First-principles data

r2SCAN run on BaMgGeO4 (P6_3) finished: calculated band gap Eg = 4.37 eV
SOGGA run on ScIn3GaN5 (R3m) finished: calculated band gap Eg = 0.44 eV
optB88-vdW run on Zr2PtPd (Cmmm) finished: calculated band gap Eg = 0.00 eV
HSE06 run on Cd2Hg3S3Se2 (Imm2), (010) surface, 4.2 Å film finished: calculated band gap Eg = 2.17 eV
GW (G₀W₀@r2SCAN) run on M′-SmTaO4 (remark: 4f levels left out) finished: calculated band gap Eg = 6.22 eV; vs measured: SmTaO4 (C2/c): optical gap 3.68 eV (diffuse reflectance)
SOGGA11 run on MgZrZn (P4/nmm), [100]–[001] shear strain: +1.5% finished: calculated band gap Eg = 0.00 eV
HSE06 run on Rb3Ta3O6(BO3)2 (P-62m) finished: calculated band gap Eg = 4.16 eV
HSE06+D3 run on GeSiSe3 (P2_1/c) finished: calculated band gap Eg = 2.14 eV
r2SCAN run on Hf2VAu (R-3m) finished: calculated band gap Eg = 0.00 eV
HSE06 run on YGa3N4 (Cm) finished: calculated band gap Eg = 2.52 eV
r2SCAN run on Cs3NaAg2H6 (P-3m1) finished: calculated band gap Eg = 2.18 eV
HSE06 run on GaSb0.111As0.889 (F-43m), random alloy finished: calculated band gap Eg = 1.27 eV
GW (G₀W₀@r2SCAN) run on antifluorite Li2S (Fm-3m) finished: calculated band gap Eg = 5.51 eV
PBEsol+DMFT run on HfMnAu4 (P4/mmm) finished: calculated band gap Eg = 0.00 eV
TASK run on Cs2SrPb2Se4 (C2/m) finished: calculated band gap Eg = 2.09 eV
revM06 run on ThOF2 (Pmmn) finished: calculated band gap Eg = 9.04 eV
HSE06 run on Y6PbGe3Si4 (P1) finished: calculated band gap Eg = 0.00 eV
HSE06 run on BaSrPdO4 (I4mm) finished: calculated band gap Eg = 0.12 eV
HSE06 run on CuSbTe2 (P3m1) finished: calculated band gap Eg = 0.82 eV
r2SCANh run on Ag2SiS3 (Cc) finished: calculated band gap Eg = 2.46 eV
r2SCAN run on Sr3Pt4Ga4 (Immm) finished: calculated band gap Eg = 0.00 eV
r2SCAN+rVV10 run on CrRuO5 (P-1) finished: calculated band gap Eg = 0.38 eV
HISS run on BaCdZn2 (R3m) finished: calculated band gap Eg = 0.00 eV
HSE06 run on Ce3ON2 (Immm) finished: calculated band gap Eg = 0.00 eV